Calculations on AlBP2 (space group P3m1) with r2SCAN yield a cell volume V (4 atoms) of 63.83 Å³.